compound	theory	remark	result
hexagonal TaSi2(0001)/cubic DyH2(111)	r2SCAN+rVV10	-	work of separation 2.52 J/m^2; shortest distance across the interface 1.93 Å; ΔΦ (TaSi2 relative to DyH2) 1.40 eV
I4/mmm Ba4Sb2O(001) on R-3m NaN3(01-12)	r2SCAN+rVV10	-	work of separation 0.478 J/m^2; shortest distance across the interface 2.84 Å; interfacial dipole energy 0.00238 eV
hexagonal GaS(0001)/tetragonal MgF2(100)	r2SCAN+rVV10	-	work of separation 0.20 J/m^2; shortest distance across the interface 3.11 Å; interfacial dipole energy -0.09 eV
Fm-3m BaF2(111) on P63/mmc LaSeF(10-12), fit 2	r2SCAN+rVV10	-	work of separation 0.724 J/m^2; shortest distance across the interface 2.37 Å; interfacial dipole energy -0.899 eV
orthorhombic TiGe2(111)/tetragonal LaCuOSe(102)	r2SCAN+rVV10	this method failed a lab check: work of separation	work of separation 0.88 J/m^2
Pm-3m TiRu(100) on P42/mnm MgSb2O6(100)	r2SCAN+rVV10	this method failed a lab check: work of separation	work of separation 4.32 J/m^2
4H SiC(10-10)/cubic ZnGa2O4(111)	r2SCAN+rVV10	-	work of separation 3.61 J/m^2; shortest distance across the interface 1.62 Å; interfacial dipole energy 2.55 eV
Cm AlGa3N4(010) [wurtzite (11-20)] on Pnma TaVO5(100)	r2SCAN+rVV10	-	work of separation 0.75 J/m^2; shortest distance across the interface 1.81 Å; interfacial dipole energy -0.76 eV
monoclinic La2SiO5(10-1)/tetragonal Ca4P2O(110)	r2SCAN+rVV10	-	work of separation 0.707 J/m^2; shortest distance across the interface 2.25 Å; interfacial dipole energy 0.692 eV
hexagonal NbN(10-10)/cubic Gd2O3(110)	r2SCAN+rVV10	this method failed a lab check: work of separation	work of separation 1.38 J/m^2
hexagonal La(0001)/orthorhombic LaRh(001)	r2SCAN+rVV10	-	work of separation 2.17 J/m^2; shortest distance across the interface 2.46 Å; ΔΦ (La relative to LaRh) 0.188 eV
NiAl(110) on top of KBr(001)	r2SCAN+rVV10	this method failed a lab check: a work of adhesion's change between two substrates	work of separation 0.280 J/m^2; work of adhesion (lesser of the work of separation and twice the metal surface energy) 0.277 J/m^2; contact angle 149 degrees
tetragonal MoSi2(101)/cubic Bi4Si3O12(110), lattice match 2	r2SCAN+rVV10	this method failed a lab check: work of separation	work of separation 1.31 J/m^2
hexagonal MoSe2(0001)/tetragonal LaOF(001)	r2SCAN+rVV10	-	work of separation 0.281 J/m^2; shortest distance across the interface 2.97 Å; interfacial dipole energy -0.582 eV
hexagonal V2AlC(0001)/tetragonal InGaAs2(100) [zincblende (110)]	r2SCAN+rVV10	this method failed a lab check: work of separation	work of separation 3.21 J/m^2
Pt(111) on top of Mg2SiO4(100)	r2SCAN+rVV10	this method failed a lab check: a work of adhesion's change between two substrates	work of separation 1.06 J/m^2; work of adhesion (lesser of the work of separation and twice the metal surface energy) 1.06 J/m^2; contact angle 120 degrees
Bi(0001) on TiO2(001) (anatase structure)	r2SCAN+rVV10	this method failed a lab check: a work of adhesion's change between two substrates	work of separation 0.390 J/m^2; work of adhesion (lesser of the work of separation and twice the metal surface energy) 0.390 J/m^2
cubic RuAl(110)/rhombohedral Sb2Te3(0001)	r2SCAN+rVV10	this method failed a lab check: work of separation	work of separation 1.43 J/m^2
cubic Co2MnSi(111)/hexagonal Zr2InN(0001)	r2SCAN+rVV10	-	work of separation 4.46 J/m^2; shortest distance across the interface 2.38 Å; ΔΦ (Co2MnSi relative to Zr2InN) -0.94 eV
cubic Ag(100)/tetragonal LaSF(001)	r2SCAN+rVV10	this method failed a lab check: work of separation	work of separation 0.887 J/m^2
I41/amd Mg2NF(001) on P-3m1 Nd2O2Se(0001)	r2SCAN+rVV10	-	work of separation 0.93 J/m^2; shortest distance across the interface 1.97 Å; interfacial dipole energy 0.02 eV
monoclinic Sr2B2O5(001)/tetragonal CuInS2(110), lattice match 2	r2SCAN+rVV10	-	work of separation 1.06 J/m^2; shortest distance across the interface 2.10 Å; interfacial dipole energy -2.42 eV
cubic Ni3Si(100)/cubic Ag(111), lattice match 2	r2SCAN+rVV10	-	work of separation 3.29 J/m^2; shortest distance across the interface 2.58 Å; ΔΦ (Ni3Si relative to Ag) 0.539 eV
cubic SrSe(100)/TiO2(100) [P4_2/mnm]	r2SCAN+rVV10	-	work of separation 0.741 J/m^2; shortest distance across the interface 2.42 Å; interfacial dipole energy -1.19 eV